First-principles data

Sc5AgIn4 (#123) by r2SCAN meta-GGA => interband imaginary permittivity ε″ at 3 eV 12, interband imaginary permittivity ε″ at 5 eV 11
Ag5Au6Sn (#71) by r2SCAN meta-GGA => interband imaginary permittivity ε″ at 3 eV 6.7, interband imaginary permittivity ε″ at 5 eV 4.3
Ba2PdGa7 (#115) by r2SCAN meta-GGA => interband imaginary permittivity ε″ at 0.5 eV 56, interband imaginary permittivity ε″ at 0.75 eV 48, interband imaginary permittivity ε″ at 1 eV 29, interband imaginary permittivity ε″ at 1.25 eV 23, interband imaginary permittivity ε″ at 1.5 eV 21, interband imaginary permittivity ε″ at 2 eV 26
Y2IrCu (#11) by r2SCAN meta-GGA => interband imaginary permittivity ε″ at 0.5 eV 58, interband imaginary permittivity ε″ at 0.75 eV 34, interband imaginary permittivity ε″ at 1 eV 32, interband imaginary permittivity ε″ at 1.25 eV 27, interband imaginary permittivity ε″ at 1.5 eV 21, interband imaginary permittivity ε″ at 2 eV 16
Y3MgC (#221) by r2SCAN meta-GGA => interband imaginary permittivity ε″ at 3 eV 13, interband imaginary permittivity ε″ at 5 eV 3.2
VRhAl2 (P4/mmm) by r2SCAN meta-GGA => interband imaginary permittivity ε″ at 0.5 eV 23, interband imaginary permittivity ε″ at 0.75 eV 20, interband imaginary permittivity ε″ at 1 eV 22, interband imaginary permittivity ε″ at 1.25 eV 20, interband imaginary permittivity ε″ at 1.5 eV 30, interband imaginary permittivity ε″ at 2 eV 24
Ca2PdGa12 (#123) by r2SCAN meta-GGA => interband imaginary permittivity ε″ at 3 eV 19, interband imaginary permittivity ε″ at 5 eV 5.7
Co2CuGe (#139) by r2SCAN meta-GGA => interband imaginary permittivity ε″ at 0.5 eV 60, interband imaginary permittivity ε″ at 0.75 eV 42, interband imaginary permittivity ε″ at 1 eV 33, interband imaginary permittivity ε″ at 1.25 eV 35, interband imaginary permittivity ε″ at 1.5 eV 26, interband imaginary permittivity ε″ at 2 eV 19
LaPd8P2 (#12) by r2SCAN meta-GGA => interband imaginary permittivity ε″ at 0.5 eV 63, interband imaginary permittivity ε″ at 0.75 eV 48, interband imaginary permittivity ε″ at 1 eV 42, interband imaginary permittivity ε″ at 1.25 eV 32, interband imaginary permittivity ε″ at 1.5 eV 26, interband imaginary permittivity ε″ at 2 eV 19
Ta2FeB2 (#65) by r2SCAN meta-GGA => interband imaginary permittivity ε″ at 3 eV 16, interband imaginary permittivity ε″ at 5 eV 12
BaAg2GaS4 (I222) by r2SCAN meta-GGA => interband imaginary permittivity ε″ at 0.5 eV 13, interband imaginary permittivity ε″ at 0.75 eV 8.3, interband imaginary permittivity ε″ at 1 eV 4.1, interband imaginary permittivity ε″ at 1.25 eV 2.7, interband imaginary permittivity ε″ at 1.5 eV 2.5, interband imaginary permittivity ε″ at 2 eV 1.9
AuAlSn (#12) by r2SCAN meta-GGA => interband imaginary permittivity ε″ at 3 eV 12, interband imaginary permittivity ε″ at 5 eV 3.5